When AgMgY₄ (P4/mmm) is calculated with r2SCAN-L, the density of states N(E) averaged over approximately EF ± 0.2 eV is 1.647 states/eV per atom.

When PtBa₃N (Pm-3m) is calculated with vdW-DF2, the density of states N(E) averaged over approximately EF ± 0.2 eV is 0.581 states/eV per atom, the polycrystalline shear modulus in the Voigt-Reuss-Hill approximation is 17.24 GPa, the E_VRH is 44.45 GPa, the C11 is 69.82 GPa, the C12 is 17.88 GPa and the C44 is 13.03 GPa.

When RuIrCaSi₂ (I-4m2) is calculated with r²SCAN, the density of states N(E) averaged over approximately EF ± 0.2 eV is 0.462 states/eV per atom.

When the (100) Pt₂Ca₂Ge surface (Fdd2) (9.7 Å thick) is calculated with optB88-vdW, the density of states N(E) averaged over approximately EF ± 0.2 eV is 0.565 states/eV per atom.

When CuIrBa₂ (R3m) (at 2 GPa) is calculated with HSE, the density of states N(E) averaged over approximately EF ± 0.2 eV is 0.272 states/eV per atom.

When the (11-20) TiZrAs₂ surface (P6₃mc) (7.4 Å thick) is calculated with GGA-PBEsol, the density of states N(E) averaged over approximately EF ± 0.2 eV is 0.709 states/eV per atom.

When CuFr₂F₅ (P4/mmm) is calculated with optB86b-vdW, the density of states N(E) averaged over approximately EF ± 0.2 eV is 0.458 states/eV per atom, the spin polarization near the Fermi level is 80.28 % and the maximum spin magnetic moment on a single atom is 0.483 μB.

We ran GGA-PBEsol on NbAl (Fd-3m) and found that its density of states N(E) averaged over approximately EF ± 0.2 eV is 0.830 states/eV per atom, its ħω_p (directional average) is 5.063 eV and its direction-averaged ρλ is 10.22 10⁻¹⁶ Ω m².